Values from experiment

Experiments find that Mn has a Sommerfeld coefficient of 14 mJ/(mol K²).
Experiment gives LaAg (Pm-3m, CsCl type) a Sommerfeld coefficient of 7.7 mJ/(mol K²).
Experiment gives YbAs (Fm-3m, NaCl type, fit below 150 mK in antiferromagnetic state, zero field) a Sommerfeld coefficient of 290 mJ/(mol K²).
Experiment gives Nb a Sommerfeld coefficient of 8.4 mJ/(mol K²).
Experiments find that Pr1.5Ce0.5Sr2Cu2NbO10 (heavy-fermion-like linear term in an insulator) has a Sommerfeld coefficient of 149 mJ/(mol K²).
Experiments find that CeGa2 (P6/mmm, AlB2 type, low-temperature value, ordered state, zero field) has a Sommerfeld coefficient of 8.9 mJ/(mol K²).
Experiments find that K has a Sommerfeld coefficient of 2.1 mJ/(mol K²).
Experiment gives Pu (α) a Sommerfeld coefficient of 17 mJ/(mol K²).
Experiments find that Be (low temperature) has a Sommerfeld coefficient of 0.2 mJ/(mol K²).
Experiments find that Mo6Se8 (Chevrel) has a Sommerfeld coefficient of 47 mJ/(mol K²).
Experiments find that SmPt2Si2 (in antiferromagnetic phase I) has a Sommerfeld coefficient of 350 mJ/(mol K²).
Experiments find that Ti0.5V0.5 (Im-3m, bcc) has a Sommerfeld coefficient of 10 mJ/(mol K²).